Calculated properties

The 193Ir Mössbauer spectrum of HfTiIr6 [P4/mmm] was studied in r2SCAN, where its site-averaged isomer shift δ_IS (rel. to Ir metal) equals 0.65 mm/s.
Within HSE06, an Ag monovacancy (V_Ag) in Ag3Sn2Si3P6 [I-43m] is found to have an ε(0/−1) − E_v of 0.02 eV and an E_c − ε(0/−1) of 0.49 eV.
Cu3AlS4 [I-42m] was studied in PBEsol, where its density of electronic states g(E) within roughly 0.2 eV on either side of the Fermi level equals 0.667 states/eV per atom, its VRH shear modulus G equals 23.51 GPa, its E_Hill equals 65.06 GPa, its elastic stiffness c11 equals 106.3 GPa, its elastic stiffness c12 equals 86.84 GPa and its elastic stiffness c13 equals 83.07 GPa.
cubic HfN(100) deposited on hexagonal La(0001) was studied in r2SCAN+rVV10, where its ideal work of separation (W_sep) equals 2.03 J m⁻², its shortest interatomic distance across the interface equals 2.75 angstrom and its work function difference (HfN minus La) equals -1.16 eV.
Within HSE06, YCo2Si2 [I4/mmm] (remark: doubtful: it includes the strain energy of another functional's geometry) is found to have an E_form of -0.69 eV per atom.
Within r2SCAN+rVV10, CaCu5-type YCo5(0001) deposited on cubic InP(111)B is found to have a shortest interatomic distance across the interface of 2.28 angstrom and an interface dipole of -1.34 eV.
Within r2SCAN, Zr2FeIr2CuAl2 [P-4m2] is found to have a Zr 4d PDOS at E_F (states/eV/Zr atom) of 0.38, a Fe 3d PDOS at E_F (states/eV/Fe atom) of 1.42, an Ir 5d PDOS at E_F (states/eV/Ir atom) of 0.42, a Cu 3d PDOS at E_F (states/eV/Cu atom) of 0.15 and an Al 3p PDOS at E_F (states/eV/Al atom) of 0.31.
Within r2SCAN+rVV10, Ag2CdSnSe4 [Pm] is found to have a volume per atom of 27.7 Å3/atom.
Within r2SCAN+rVV10 with dielectric-dependent hybrid r2SCAN band edges, the tetragonal Si3Ge(112) [diamond structure (110)]/tetragonal CuGaS2(110) interface (remark: not checked against measurements) is found to have a valence-band edge of Si3Ge above that of CuGaS2 of 1.18 eV.
Mn3PSe8 [R-3m] was studied in r2SCAN+rVV10, where its mean Mn on-site force constant equals 185 N/m, its mean P on-site force constant equals 132 N/m and its mean Se on-site force constant equals 115 N/m.
Ti3NiSi3 [C2/m] was studied in r2SCAN, where its Ti 3d PDOS at E_F (states/eV/Ti atom) equals 1.00, its Ni 3d PDOS at E_F (states/eV/Ni atom) equals 0.47 and its Si 3p PDOS at E_F (states/eV/Si atom) equals 0.10.
NbRhS4 [Pmn21] was studied in r2SCAN+rVV10, where its valence-band density-of-states effective mass equals 4.3 m_e, its effective density of states in the valence band at 300 K equals 2.3e+20 per cm³ and its energy separation ΔE to the next valence band equals 0.00 eV.
orthorhombic calcium hafnate [Pnma] was studied in Boltzmann equation in r2SCAN, where its wave-like tunneling fraction of the lattice thermal conductivity at 300 K from the Boltzmann transport equation with r2SCAN equals 10.14 %, its ratio of κ_L in the most conductive direction to that in the least conductive at 300 K (Boltzmann transport, r²SCAN) equals 1.17, its lowest directional κ_L at 300 K (r2SCAN, phonon BTE) equals 4.47 W m⁻¹ K⁻¹, its average frequency-normalised phonon broadening at 300 K at the r2SCAN level equals 2.3 % and its avg. lattice thermal conductivity (LTC) at 300 K with the r2SCAN meta-GGA equals 4.91 W m⁻¹ K⁻¹.
Within r2SCAN, Ca2VO4Br [Pbcm] is found to have a m*_DOS (electrons) of 12 m_e, an electron effective density of states (Nc) at 300 K of 1e+21 per cm³, an energy offset of the second conduction band from the first of 0.00 eV, an effective hole mass of 1.5 m_e, a valence-band density-of-states effective mass of 5.8 m_e and an effective density of states in the valence band at 300 K of 3.5e+20 per cm³.
Pd8CuAu3 [P1] was studied in r2SCAN, where its Cu-site V_zz equals -0.22 ×10²¹ V/m², its asymmetry parameter of the electric field gradient at Cu equals 0.57, its magnitude of C_Q(Cu) equals 1.17 MHz and its maximum copper nuclear quadrupole resonance (NQR) frequency equals 0.616 MHz.
Ce2PoO2 [I4/mmm] was studied in r2SCAN, where its magnetization M equals 0.40 Bohr magnetons per atom.